formula; symmetry; case; theory; remark; result
B2 ScIr; Pm-3m; (100) surface; DFT-r2SCAN; -; E_surf 2.29 J/m²
tetragonal Ta5Nb4Rh; P4/mmm, No. 123; -; DFT-r2SCAN; -; ρλ product along the least favorable axis 15.6 ×10⁻¹⁶ Ω m²
trigonal NaInRuH6; P312, No. 149; -; DFT-r2SCAN; -; "VRH shear modulus G 19.40 GPa; Young's modulus E in the Hill approximation 50.81 GPa; C11 131.1 GPa; C12 64.67 GPa; C13 12.89 GPa"
trigonal ordered MoTe0.5S1.5; P3m1, No. 156; -; r²SCAN+rVV10; -; "Mo 4d electron count per atom (filled states) 5.2; occupied Mo 4d band center relative to the valence band maximum -3.53 eV; Te 5s electron count per atom (filled states) 1.8; occupied Te 5s band center relative to the valence band maximum -11.74 eV; Te 5p electron count per atom (filled states) 4.0; occupied Te 5p band center relative to the valence band maximum -3.73 eV"
orthorhombic Ag2ClF2; Fddd, No. 70; -; DFT-r2SCAN; -; "b-axis hole effective mass 1.4 m0; hole effective mass along a 2.4 m0; mh* along c 15 m0"
monoclinic Mg5VO6; C2/m, No. 12; -; Boltzmann equation in r²SCAN; -; mean phonon Γ/ω (r2SCAN, 300 K) 0.7 %
orthorhombic SnS2; Ibam, No. 72; -; r²SCAN+rVV10; -; me* 0.36 m0
TiTeS; P21/m; -; r²SCAN+rVV10; -; N(EF) 0.23 per eV per atom
monoclinic Ca4PS2Br; P2/m, No. 10; -; r²SCAN shifted to the HSE06 gap; -; "calculated E_onset − Eg 0.36 eV; threshold energy for direct absorption of 10 per micrometer 3.08 eV; absorption coefficient at 589 nm from direct transitions 1.6 per μm; photovoltaic efficiency limit of a 0.5 μm film from direct optical transitions 23.1 %"
monoclinic Ca6Zn2O(001) slab; P2_1/c, No. 14; terminated by 2 Ca, with O beneath; DFT-r2SCAN; -; work function Φ 2.88 eV
triclinic C10H18O4Pb; P-1, No. 2; -; r²SCAN+rVV10; -; "nearest-neighbour bond length d(H–C) 1.09 Å; nearest-neighbour bond length d(C–O) 1.26 Å; nearest-neighbour bond length d(Pb–O) 2.40 Å"
orthorhombic Pt5Cu2Ga; Pbam, No. 55; -; HISS; -; calculated bandgap energy 0.00 eV
tetragonal LaPd2Zn2; I4/mmm, No. 139; -; DFT-PBEsol; -; average volume per atom 18.9 Å³/atom
chalcopyrite BeSiN2; I-42d; holes; HSE06+SOC; -; "peak τ-scaled power factor σS²/τ at 300 K 43 ×10¹⁰ W/(m K² s); peak τ-scaled power factor σS²/τ at 600 K 96 ×10¹⁰ W/(m K² s); peak τ-scaled power factor σS²/τ at 900 K 140 ×10¹⁰ W/(m K² s)"
Fe-B-C-Nb amorphous alloy (12 at.% B, 9 at.% C and 5 at.% Nb, balance Fe); -; -; DFT-r2SCAN; a learned potential made the glass; "ρ 7.370 g/cm³; ΔE_form 0.096 eV per atom"
hexagonal Ca3SbBO3; P6_3/mmc, No. 194; boron monovacancy (V_B); r²SCAN with HSE06 band edges; further charges may be stable; "double acceptor level (2−/1−) above Ev 0.54 eV; double acceptor level (2−/1−) below Ec 2.35 eV; triple acceptor level (3−/2−) above Ev 1.00 eV; triple acceptor level (3−/2−) below Ec 1.90 eV"
tetragonal RbTlGa2F8; I-4, No. 82; -; DFT-r2SCAN; -; "Rb 4p electron count per atom (filled states) 6.0; occupied Rb 4p band center relative to the valence band maximum -7.45 eV; Tl 6s electron count per atom (filled states) 1.9; occupied Tl 6s band center relative to the valence band maximum -1.14 eV; Tl 6p electron count per atom (filled states) 0.3; occupied Tl 6p band center relative to the valence band maximum -3.00 eV"
monoclinic Li2ZrF6; P2_1/c, No. 14; -; DFT-r2SCAN; -; me* 12.00 m0
MoCrIr2; Pmm2; -; DFT-r2SCAN; -; DOS(EF) (with SOC) 0.57 per eV per atom
trigonal TaWN(11-20) slab; P3m1, No. 156; 4.6 Å thick film; DFT-r2SCAN; -; work function Φ 3.72 eV
MnCo5; P4/mmm; -; DFT-r2SCAN; -; "CIELAB lightness 78; CIELAB a* (+ red, − green) 1; CIELAB b* -1; C* value in CIELAB color space 2"
tetragonal Mg5Cu; P4/mmm, No. 123; -; DFT-r2SCAN; -; "unscreened Drude ħω_p 7.52 eV; minimum Drude plasma frequency over polarization directions 7.02 eV; lowest plasmon energy 11.26 eV; localised surface plasmon Q factor (−ε1/ε2) for 633 nm light 2.5; αs (opaque sample) 12 %; daylight transmittance of a 10 nm film 24 %"
rhombohedral MgAl2Se4; R-3m, No. 166; -; r²SCAN+SOC; -; Seebeck coefficient S (undoped, DOS scattering, 900 K) -919 μV/K
Ba4Sr2Y3Sb3O18; P1; -; DFT-r2SCAN; -; "average Bader volume of Ba 22.5 Å³; average Bader volume of Sr 17.5 Å³; average Bader volume of Y 11.8 Å³; average Bader volume of Sb 8.7 Å³; average Bader volume of O 14.2 Å³"